DFT results

HSE06 gives CoFe3Ta4V4 [#125] (remark: doubtful: the cell isn't fully relaxed) a unit cell volume of 335.5 Å³ and a number of formula units Z of 2.
PBE predicts that NiSi4Ti [#166] has a unit cell volume (hexagonal axes, 18 atoms) of 267.6 Å³.
r2SCAN-L predicts that Ga4ScZr [#216] has a unit cell volume (24 atoms) of 411.2 Å³.
r2SCAN predicts that FeLa2NiSi2 [#115] has a unit cell volume of 121.9 Å³ and a number of atoms in the cell of 6.
MACE-MPA-0 (machine-learned potential) predicts that bcc vanadium metal has a unit cell volume (2 atoms) of 26.45 Å³.
r2SCAN gives CNTi2 [#194] a unit cell volume (Z = 2) of 79.84 Å³.
HSE06 predicts that Hg3Se5TeZn3 [#156] has a unit cell volume of 327.1 Å³, a number of atoms in the cell of 12 and a volume per atom of 27.26 Å³.
r2SCANh predicts that BBi3Ge5O18Po [#1] has a unit cell volume (28 atoms) of 395.1 Å³ and a volume per atom of 14.11 Å³.